Computed values

## PbMn(SO₄)₂ (P4₃2₁2, #96)
r2SCAN+U results
Cv (T = 50 K): 58 J/(mol K)
Cv (T = 100 K): 110 J/(mol K)
Cv (T = 200 K): 166 J/(mol K)
Cv (T = 298 K): 202 J/(mol K)
Cv (T = 600 K): 259 J/(mol K)
Cv (T = 1000 K): 282 J/(mol K)